Computed values

PET-OMAD-S (machine-learned potential) predicts that monoclinic KSbS2 (C2/c) has a unit cell volume of 456.8 Å³ and a number of atoms in the cell of 16.
TPSS gives cubic Ba2ZrTaO6 (Fm-3m) a conventional cell volume of 575.3 Å³ and a number of atoms in the cell of 40.
GGA-PBEsol gives Cu (Fm-3m) a unit cell volume of 45.24 Å³ and a number of atoms in the cell of 4.
PET-MAD-S 1.6 (machine-learned potential) gives monoclinic TaNb2Mo3 (P2/m) a volume of the unit cell (6 atoms) of 100.8 Å³.
AM05 gives Sc2SbS (R-3m) a conventional cell volume (hexagonal axes) of 245.9 Å³ and a number of atoms in the cell of 12.
r²SCAN predicts that cubic AlVO4 (aluminum vanadate) (F-43m) has a conventional cell volume (24 atoms) of 503.9 Å³.
GGA-PBEsol gives tetragonal Eu4Sb2O (I4/mmm) a volume of the unit cell of 374.5 Å³ and a number of formula units Z of 2.
PET-OMat-S (machine-learned potential) predicts that orthorhombic Cs2MnS2 (Ibam) has a unit cell volume (Z = 4) of 680.6 Å³.